formula	symmetry	system	method	result
TiAg<sub>2</sub>Al	Fm-3m	-	PBEsol+DMFT	Sommerfeld parameter γ 6.048 mJ/(mol K²)
C4H12Br4CuN2	C2/c	-	PBEsol+DMFT	Sommerfeld parameter γ 40.66 mJ/(mol K²)
Na2ZnGe2S6	Cc	-	DFT (r2SCAN)	vibrational entropy at 50 K 43 J/(mol K); vibrational entropy at 100 K 120 J/(mol K); vibrational entropy at 200 K 251 J/(mol K); vibrational entropy at 298 K 345 J/(mol K); vibrational entropy at 600 K 526 J/(mol K); vibrational entropy at 1000 K 664 J/(mol K)
La<sub>8</sub>Sn<sub>5</sub>Bi	I-4	-	DFT (r2SCAN)	energy above hull (E<sub>hull</sub>) 2 meV/atom; cohesion energy 4.54 eV per atom; electronic DOS g(E<sub>F</sub>) 0.87 per eV per atom; bare electronic specific heat coefficient γ 28.8 mJ/(mol K²); density ρ 6.65 g cm⁻³; formation energy with SOC -0.965 eV per atom
Mg<sub>6</sub>Sb<sub>5</sub>	R-3c	-	r2SCAN+rVV10	energy above hull (E<sub>hull</sub>) 103 meV/atom; cohesion energy 2.61 eV per atom; electronic DOS g(E<sub>F</sub>) 0.60 per eV per atom; bare electronic specific heat coefficient γ 15.6 mJ/(mol K²); density ρ 4.05 g cm⁻³; formation energy with SOC -0.349 eV per atom
Ba<sub>2</sub>PdAuIn<sub>4</sub>	Amm2	-	DFT (r2SCAN)	energy above hull (E<sub>hull</sub>) 16 meV/atom; cohesion energy 3.31 eV per atom; electronic DOS g(E<sub>F</sub>) 0.52 per eV per atom; bare electronic specific heat coefficient γ 9.76 mJ/(mol K²); density ρ 7.65 g cm⁻³; formation energy with SOC -0.664 eV per atom
Y3Au4Ge2	C2/m	-	DFT (r2SCAN)	energy above hull (E<sub>hull</sub>) 39 meV/atom; cohesion energy 4.64 eV per atom; electronic DOS g(E<sub>F</sub>) 0.27 per eV per atom; bare electronic specific heat coefficient γ 5.67 mJ/(mol K²); density ρ 10.43 g cm⁻³; formation energy with SOC -0.905 eV per atom
K<sub>2</sub>ScSi<sub>4</sub>O<sub>10</sub>F	I4/m	-	DFT (r2SCAN)	vibrational entropy at 50 K 25 J/(mol K); vibrational entropy at 100 K 88 J/(mol K); vibrational entropy at 200 K 220 J/(mol K); vibrational entropy at 298 K 328 J/(mol K); vibrational entropy at 600 K 574 J/(mol K); vibrational entropy at 1000 K 785 J/(mol K)
La<sub>12</sub>Co<sub>5</sub>Al	C2/m	-	DFT (r2SCAN)	energy above hull (E<sub>hull</sub>) 45 meV/atom; cohesion energy 4.20 eV per atom; electronic DOS g(E<sub>F</sub>) 0.73 per eV per atom; bare electronic specific heat coefficient γ 30.8 mJ/(mol K²); density ρ 6.59 g cm⁻³
CrB-type VB	-	(100) in-plane biaxial strain of +1.2%	PBEsol+DMFT	Sommerfeld parameter γ 1.828 mJ/(mol K²)
wurtzite-derived MnGeN<sub>2</sub>	-	-	DFT (r2SCAN)	vibrational entropy at 50 K 3.2 J/(mol K); vibrational entropy at 100 K 16.0 J/(mol K); vibrational entropy at 200 K 44.8 J/(mol K); vibrational entropy at 298 K 70.4 J/(mol K); vibrational entropy at 600 K 128.0 J/(mol K); vibrational entropy at 1000 K 176.0 J/(mol K)
PrPt3B	P4mm	-	DFT (r2SCAN)	C<sub>v</sub>(50 K) 47.5 J/(mol K); C<sub>v</sub>(100 K) 82.5 J/(mol K); C<sub>v</sub>(200 K) 105.5 J/(mol K); C<sub>v</sub>(298 K) 114.0 J/(mol K); C<sub>v</sub>(600 K) 121.5 J/(mol K); C<sub>v</sub>(1000 K) 123.5 J/(mol K)